Computed values

AlB2-type CrB2 (P6/mmm) | r2SCAN | cell volume V 23.51 Å³ | number of formula units Z 1
BaCuO2 (Cmmm) | HSE12 | cell volume V 119.9 Å³ | number of atoms in the cell 8
Ag4CdHgSn2S4Se4 (P1) | r2SCAN | cell volume V 420.0 Å³ | number of formula units Z 1
Er2O2(CN2) (P-3m1) | r2SCAN | cell volume V 93.87 Å³ | number of atoms in the cell 7
Ti2Ru3Al (Cmmm) | r2SCAN | cell volume V (12 atoms) 168.1 Å³
Sr10Fe10O27 (Pmm2) | r²SCAN+U | cell volume V (47 atoms) 578.1 Å³ | volume per atom 12.30 Å³
SiGe (Pnnm) | PET-OMat-S (machine-learned potential) | cell volume V (8 atoms) 175.5 Å³ | volume per atom 21.94 Å³
Zn2STe (P3m1) | PBEsol | cell volume V 93.54 Å³ | number of formula units Z 1
U2PtC2 (I4/mmm) | HSE06 (remark: doubtful) | cell volume V 162.7 Å³ | number of formula units Z 2
Y2ThURu4 (I-42m) | PBE | cell volume V 325.9 Å³ | number of formula units Z 2
K2CdGeSe4 (I-4) | PBEsol+D3 (remark: doubtful: it relaxed to a cell whose proportions differ from the given one's by over 8%) | cell volume V 463.3 Å³ | number of atoms in the cell 16
NdGdV2O6 (P4/mmm) | MACE-MPA-0 (machine-learned potential) | cell volume V 121.1 Å³ | number of atoms in the cell 10
CsPdTe2 (Cmce) | r²SCAN+rVV10 | cell volume V 2324 Å³ | number of formula units Z 16
Sn3SiC4 (P-43m) | PBE | cell volume V (8 atoms) 117.6 Å³ | volume per atom 14.69 Å³
Al3In (I4/mmm) | rSCAN | cell volume V (8 atoms) 148.4 Å³ | volume per atom 18.55 Å³
Si3GeO8 (P1) | PBEsol | cell volume V (12 atoms) 185.0 Å³
TlGaSSe (P4/mmm) | PET-OMat-S (machine-learned potential) | cell volume V 94.36 Å³ | number of formula units Z 1
MgPd2Cd3 (P6/mmm) | r²SCAN+SOC | cell volume V 120.3 Å³ | number of atoms in the cell 6 | volume per atom 20.06 Å³
antifluorite Li2S (Fm-3m) | PET-OMAD-S (machine-learned potential) | cell volume V (Z = 4) 180.6 Å³ | volume per atom 15.05 Å³
Th2Al (I4/mcm) | r2SCAN | cell volume V 338.8 Å³ | number of atoms in the cell 12 | volume per atom 28.23 Å³
Na2CrCl6 (P21/c) | r²SCAN+U | cell volume V 415.8 Å³ | number of formula units Z 2
Pt2In3 (P63/mmc) | r2SCAN | cell volume V 214.6 Å³ | number of formula units Z 2
C12H18S6 (R-3) | r²SCAN+rVV10 | cell volume V (hexagonal axes, 108 atoms) 1121 Å³
RbBSe3 (P21/c) | r²SCAN+rVV10 | cell volume V (20 atoms) 528.6 Å³